Computed values

Calculations on interstitial Ge in SnGeO4 (Cmmm) with r2SCAN with HSE06 band edges (remark: further charges may be stable) yield a transition level above valence band (+4/+2) of 2.25 eV, a transition level below conduction band (+4/+2) of 0.72 eV, a transition level above valence band (+2/+1) of 2.89 eV, a transition level below conduction band (+2/+1) of 0.08 eV, a transition level above valence band (+1/0) of 2.95 eV and a transition level below conduction band (+1/0) of 0.02 eV. Calculations on a V<sub>Al</sub> center in tetragonal AlZn<sub>2</sub>AgTe<sub>4</sub> (No. 121) with r2SCAN+rVV10 with HSE06 band edges (remark: further charges may be stable) yield a transition level above valence band (0/-1) of 0.47 eV, a transition level below conduction band (0/-1) of 1.61 eV, a transition level above valence band (-2/-3) of 1.39 eV and a transition level below conduction band (-2/-3) of 0.69 eV. With hybrid DFT (HSE06), we obtain for a S<sub>N</sub> center in orthorhombic Hf<sub>2</sub>N<sub>2</sub>S (No. 71) a transition level above valence band (+1/0) of 2.79 eV, a transition level below conduction band (+1/0) of 0.41 eV, a transition level above valence band (0/-1) of 2.84 eV, a transition level below conduction band (0/-1) of 0.36 eV, a transition level above valence band (-1/-2) of 2.91 eV and a transition level below conduction band (-1/-2) of 0.29 eV. With DFT (r2SCAN), we obtain for S<sub>N</sub>-Be<sub>Al</sub> in AlN (remark: at or just beyond a band edge in HSE06) a transition level above valence band (0/-1) of 5.13 eV. Calculations on Ga on Zr's site next to a vacancy of O in monoclinic ZrO2 (P21/c) with hybrid DFT (HSE06) yield a transition level above valence band (-2/-3) of 5.17 eV and a transition level below conduction band (-2/-3) of 0.04 eV. With hybrid DFT (HSE06), we obtain for a V<sub>O</sub> center in rhombohedral PtZnBa<sub>3</sub>O<sub>6</sub> (No. 167) (remark: further charges may be stable) a transition level above valence band (+2/+1) of 0.45 eV, a transition level below conduction band (+2/+1) of 3.86 eV, a transition level above valence band (+1/0) of 1.28 eV and a transition level below conduction band (+1/0) of 3.03 eV. Calculations on a F<sub>Se</sub> center in tetragonal Zn<sub>2</sub>HgMgSe<sub>4</sub> (No. 121) with r2SCAN+rVV10 with HSE06 band edges yield a transition level above valence band (+1/-1) of 1.37 eV and a transition level below conduction band (+1/-1) of 0.61 eV. Calculations on V<sub>As</sub>-B<sub>Ga</sub> in GaAs with hybrid DFT (HSE06) (remark: B_Ga–v_As can rearrange into a lower defect) yield a transition level above valence band (+3/+1) of 0.11 eV and a transition level below conduction band (+3/+1) of 1.23 eV. Calculations on Mn on In's site in AgInTeS (Cc) with DD-RSH-CAM yield a transition level above valence band (0/-1) of 0.23 eV and a transition level below conduction band (0/-1) of 1.20 eV. With hybrid DFT (HSE06), we obtain for a Li<sub>Mg</sub> center in wurtzite-stannite MgCu<sub>2</sub>SiSe<sub>4</sub> a transition level above valence band (0/-1) of 0.11 eV and a transition level below conduction band (0/-1) of 2.07 eV. Calculations on a Ba<sub>Hf</sub> center in baddeleyite-type HfO<sub>2</sub> with hybrid DFT (HSE06) (remark: the host may rearrange around Ba_Hf(0)) yield a transition level above valence band (0/-2) of 1.57 eV and a transition level below conduction band (0/-2) of 4.12 eV. Calculations on Zn on Te's site in ZnBeTe2 (Pmn21) (site 2a at 0 0.86 0.23) with hybrid DFT (HSE06) yield a transition level above valence band (+2/+1) of 0.49 eV, a transition level below conduction band (+2/+1) of 2.14 eV, a transition level above valence band (+1/0) of 1.03 eV, a transition level below conduction band (+1/0) of 1.60 eV, a transition level above valence band (0/-1) of 1.45 eV and a transition level below conduction band (0/-1) of 1.18 eV. Calculations on a V<sub>Se</sub> center in rhombohedral ScSiSe<sub>3</sub> (No. 148) with DD-RSH-CAM (remark: further charges may be stable) yield a transition level above valence band (+2/0) of 1.20 eV and a transition level below conduction band (+2/0) of 1.17 eV. With r2SCAN with HSE06 band edges, we obtain for a V<sub>Se</sub> center in monoclinic RuPSe (No. 14) a transition level above valence band (+2/+1) of 0.32 eV, a transition level below conduction band (+2/+1) of 0.50 eV, a transition level above valence band (+1/0) of 0.47 eV and a transition level below conduction band (+1/0) of 0.35 eV. Calculations on V<sub>C</sub>-O<sub>C</sub> in 4H-SiC (No. 186) with hybrid DFT (HSE06) yield a transition level above valence band (+4/+2) of 0.27 eV, a transition level below conduction band (+4/+2) of 2.87 eV, a transition level above valence band (+2/+1) of 1.29 eV, a transition level below conduction band (+2/+1) of 1.85 eV, a transition level above valence band (+1/0) of 1.69 eV and a transition level below conduction band (+1/0) of 1.45 eV. With DFT (r2SCAN), we obtain for Y<sub>Hf</sub>-Mg<sub>Hf</sub> in ZrHfO<sub>4</sub> (No. 7) (ordered arrangement of the alloy atoms) (remark: Mg_Hf–Y_Hf can rearrange into a lower defect) a transition level above valence band (0/-1) of 0.24 eV. Calculations on interstitial O in AgCu3O2 (R-3m) with hybrid DFT (HSE06) (remark: further charges may be stable) yield a transition level above valence band (0/-1) of 0.77 eV, a transition level below conduction band (0/-1) of 1.18 eV, a transition level above valence band (-1/-2) of 1.89 eV and a transition level below conduction band (-1/-2) of 0.06 eV. With r2SCAN with HSE06 band edges, we obtain for a Ni<sub>Sn</sub> center in orthorhombic SnSrO<sub>3</sub> (No. 63) (remark: further charges may be stable) a transition level above valence band (+1/0) of 1.00 eV, a transition level below conduction band (+1/0) of 3.12 eV, a transition level above valence band (0/-1) of 2.17 eV, a transition level below conduction band (0/-1) of 1.96 eV, a transition level above valence band (-1/-2) of 2.66 eV and a transition level below conduction band (-1/-2) of 1.47 eV. Calculations on a H<sub>i</sub> center in orthorhombic SrO<sub>3</sub> (No. 41) with r2SCAN with HSE06 band edges yield a transition level above valence band (0/-1) of 0.80 eV and a transition level below conduction band (0/-1) of 3.68 eV. Calculations on O<sub>i</sub>-Cl<sub>O</sub> in alpha-Al<sub>2</sub>O<sub>3</sub> (No. 167) with hybrid DFT (HSE06) yield a transition level above valence band (+2/+1) of 0.88 eV, a transition level below conduction band (+2/+1) of 7.23 eV, a transition level above valence band (+1/-1) of 3.83 eV and a transition level below conduction band (+1/-1) of 4.27 eV. With hybrid DFT (HSE06), we obtain for a V<sub>Sb</sub> center in monoclinic RbSb<sub>2</sub> (No. 12) (4i site at (0.43, 0, 0.18)) a transition level above valence band (0/-1) of 0.08 eV and a transition level below conduction band (0/-1) of 0.80 eV. With r2SCAN with HSE06 band edges, we obtain for a V<sub>Sn</sub> center in kesterite-type SnZnCu<sub>2</sub>S<sub>4</sub> a transition level above valence band (+2/+1) of 0.17 eV and a transition level below conduction band (+2/+1) of 1.14 eV. With r2SCAN+rVV10 with HSE06 band edges, we obtain for a Zr<sub>La</sub> center in rocksalt LaP (No. 225) a transition level above valence band (+1/0) of 0.12 eV and a transition level below conduction band (+1/0) of 0.00 eV. With r2SCAN+rVV10 with HSE06 band edges, we obtain for an As<sub>Ge</sub> center in chalcopyrite CdGeAs<sub>2</sub> a transition level above valence band (+1/0) of 0.52 eV and a transition level below conduction band (+1/0) of 0.00 eV.